DFT results

Calculations on 57Fe Mössbauer spectroscopy of Al₃Fe₇H₂ in Cmmm, No. 65 with r2SCAN yield an average isomer shift relative to α-Fe of 0.27 mm/s.